When Tl2UF6 [Immm] is calculated with r2SCAN+U, the net moment is 0.2 μB per atom.
We ran PBEsol+U on SrZnO2 [R-3m] (remark: without LO-TO splitting) and found that its top optical phonon is 754 cm⁻¹.
We ran r2SCAN+rVV10 shifted to the HSE06 gap on BaLaCuTe2Se [Cmcm] and found that its theoretical onset above band gap is 0.64 eV, its onset of direct absorption at 10 per μm is 2.93 eV, its direct absorption at 589 nm is 1.5 per μm and its efficiency of an ideal solar cell 0.5 μm thick by direct absorption is 14.3 %.
When Mg on Si's site next to Ti on Si's site in β-Si3N4 [P63/m] is calculated with HSE (remark: some electrons of Mg_Si–Ti_Si(-3) may be the host's own), the transition level above valence band (-2/-3) is 4.98 eV and the transition level below conduction band (-2/-3) is 0.80 eV.
We ran GGA-PBEsol on ScTlGeI$_6$ [P312, no. 149] and found that its mean electron mass is 2.02 electron masses.
We ran r²SCAN on CaNi$_2$SiP [I4mm, no. 107] and found that its states at the Fermi level is 0.57 per eV per atom.
We ran r²SCAN on Ti3Pt2Ga [P4/mmm] and found that its volume is 16 Å³ per atom.
We ran r²SCAN on the 119Sn Mössbauer effect in Ag$_6$SnBi [P-6m2, no. 187] and found that its isomer shift against CaSnO3 or SnO2 (Sn) is 2.21 mm/s, its quadrupole splitting (Sn) is 0.04 mm/s, its field gradient Vzz (Sn) is -0.46 ×10²¹ V/m² and its field gradient's asymmetry (Sn) is 0.00.